Calculated properties

- P63/mmc Tl(0001) on R-3m LaSb5O12(10-11): r2SCAN+rVV10 (remark: this method failed a lab check: work of separation) work of separation (WoS) 1.17 J/m2
- Cu3Ge2Pd4 (C2/m): r2SCAN meta-GGA C46 -10.2 GPa
- Ca2O3V (P-3m1), temperature: 300, mass of: V, mass: 200.0: Boltzmann equation in r2SCAN, with V's mass set to 200 (remark: without scattering by spins) average lattice thermal conductivity at 300 K (BTE, r2SCAN) with the atomic mass of one element changed 15.87 W/m·K, maximum directional κ_L at 300 K from the r2SCAN phonon Boltzmann transport equation with one element's mass modified 17.99 W/m·K, lowest directional κ_L at 300 K (r2SCAN, phonon BTE, mass of one element altered) 11.63 W/m·K, lattice thermal conductivity anisotropy κ_max/κ_min at 300 K with one element's mass changed (BTE, r2SCAN) 1.55, orientationally averaged lattice thermal conductivity κ_l at 300 K with monoisotopic elements and mass substitution on one species (Peierls–Boltzmann equation, r2SCAN) 16.33 W/m·K, κ_L along a at 300 K (BTE, r2SCAN, one element's mass modified) 17.99 W/m·K
- cubic TiNiSn(110) on top of cubic GaAs(110): r2SCAN+rVV10 with HSE06 band edges barrier height for holes going from TiNiSn to GaAs 0.512 eV, barrier height for electrons going from GaAs to TiNiSn -0.198 eV
- CsVS2 (C2/c): r2SCAN meta-GGA (remark: doubtful: the run may have ended in a false, metastable or unconverged electronic or spin state) lowest zone-center optical phonon frequency (negative if imaginary) -589.6 cm^-1
- YScFe4 (F-43m): r2SCAN meta-GGA G-modulus 27 GPa, tensile modulus 74 GPa
- Fr2Nb2O7Ra (C2/m): r2SCAN meta-GGA K/G 1.68, speed of longitudinal sound waves 3.05 km s⁻¹, transverse elastic wave velocity v_t 1.76 km s⁻¹, average speed of sound 1.95 km s⁻¹, θ_D 223 K, minimal lattice thermal conductivity (k_min) 0.54 W/m·K
- PdGaO2 (P63/mmc), (20-21) surface: r2SCAN meta-GGA surface energy σ 1.4 J/m2